DFT results

According to r²SCAN, CdCuDy [P-62m] has a root-mean-square displacement of Dy along one axis at 0 K of 0.037 Å, a root-mean-square displacement of Cu along one axis at 0 K of 0.048 Å and a root-mean-square displacement of Cd along one axis at 0 K of 0.041 Å.